Calculated properties

PBE+D4 gives trigonal ordered GaP0.5As0.5 (space group P3m1, trigonal) a cell volume (12 atoms) of 255.9 Å³.
r²SCAN gives tetragonal TaH (space group I-4m2, tetragonal) a cell volume of 40.88 Å³ and a number of formula units Z of 2.
SevenNet-0 (machine-learned potential) predicts that cubic LaSnScTiO6 (space group F-43m, cubic) has a cell volume (40 atoms) of 516.8 Å³.
r2SCAN+rVV10 gives hexagonal Rb2NaAs (space group P6_3/mmc, hexagonal) a cell volume (Z = 2) of 280.2 Å³.
r²SCAN predicts that tetragonal BaCaZn (space group P4/mmm, tetragonal) has a cell volume of 220.1 Å³ and a number of atoms in the cell of 6.
GGA-PBEsol gives orthorhombic ScW2B4 (space group Immm, orthorhombic) a cell volume of 137.9 Å³ and a number of formula units Z of 2.
HSE predicts that tetragonal CoSn2 (space group I4/mcm, tetragonal) has a cell volume (Z = 4) of 212.4 Å³ and a volume per atom of 17.70 Å³.
LDA predicts that Nb3AuN (space group Pm-3m) has a cell volume of 73.21 Å³ and a number of atoms in the cell of 5.
GGA-PBEsol gives monoclinic Al6PAs5 (space group Cm, monoclinic) a cell volume of 540.7 Å³ and a number of formula units Z of 2.
GGA-PBE predicts that orthorhombic LiInOTe (space group Pmm2, orthorhombic) has a cell volume of 88.21 Å³, a number of atoms in the cell of 4 and a volume per atom of 22.05 Å³.
r²SCAN gives orthorhombic NaNbB2O6 (space group Pna2_1, orthorhombic) a cell volume of 508.8 Å³ and a number of atoms in the cell of 40.
r²SCAN gives tetragonal Y4Ni3Al16 (space group P4/mmm, tetragonal) a cell volume (23 atoms) of 401.6 Å³.
PET-OMat-S (machine-learned potential) predicts that tetragonal RuNiAl2 (space group P4/mmm, tetragonal) has a cell volume (Z = 1) of 51.46 Å³.
r²SCAN predicts that orthorhombic NbRu7 (space group Fmm2, orthorhombic) has a cell volume of 447.1 Å³ and a number of formula units Z of 4.
PBEsol0 gives orthorhombic Sc4Se3O4 (space group Amm2, orthorhombic) a cell volume of 325.4 Å³, a number of formula units Z of 2 and a volume per atom of 14.79 Å³.
r²SCAN gives triclinic K9Y3Si12O32F2 (space group P-1, triclinic) a cell volume of 873.5 Å³ and a number of formula units Z of 1.
MACE-MPA-0 (machine-learned potential) predicts that BaBiO3 (space group P-1) has a cell volume (10 atoms) of 171.9 Å³.
GGA-PBEsol gives monoclinic Sn2PN3 (space group P2_1, monoclinic) a cell volume (Z = 2) of 163.3 Å³ and a volume per atom of 13.60 Å³.
SevenNet-l3i5 (machine-learned potential) predicts that sylvite (KCl) has a cell volume of 260.8 Å³ and a number of formula units Z of 4.
r²SCAN predicts that tetragonal Ti4RuCo4Ni (space group P4/mmm, tetragonal) has a cell volume of 126.5 Å³ and a number of formula units Z of 1.
HISS+SOC predicts that orthorhombic ZrNiSi2 (space group Pmn2_1, orthorhombic) has a cell volume of 112.2 Å³ and a number of formula units Z of 2.
r²SCAN predicts that CsFeS2 (space group I-42d) has a cell volume of 460.3 Å³ and a number of atoms in the cell of 16.
r²SCAN predicts that trigonal ZrSi2C3 (space group P3m1, trigonal) has a cell volume of 147.5 Å³ and a number of atoms in the cell of 12.
GGA-PBEsol gives rhombohedral GaAlN2 (space group R3m, rhombohedral) a cell volume (hexagonal axes) of 131.1 Å³ and a number of formula units Z of 3.